{"compound": "YbPdH3", "space_group": "Pm-3m", "method": "DFT-r2SCAN", "isochoric heat capacity (50 K) [J/(mol K)]": 27.5, "isochoric heat capacity (100 K) [J/(mol K)]": 43.0, "isochoric heat capacity (200 K) [J/(mol K)]": 60.5, "isochoric heat capacity (298 K) [J/(mol K)]": 76.5, "isochoric heat capacity (600 K) [J/(mol K)]": 104.5, "isochoric heat capacity (1000 K) [J/(mol K)]": 116.0}
{"compound": "infinite-layer SrFeO2", "space_group": "P4/mmm, tetragonal", "method": "r2SCAN+U", "isochoric heat capacity (50 K) [J/(mol K)]": 14.8, "isochoric heat capacity (100 K) [J/(mol K)]": 42.8, "isochoric heat capacity (200 K) [J/(mol K)]": 73.2, "isochoric heat capacity (298 K) [J/(mol K)]": 85.2, "isochoric heat capacity (600 K) [J/(mol K)]": 95.6, "isochoric heat capacity (1000 K) [J/(mol K)]": 98.4}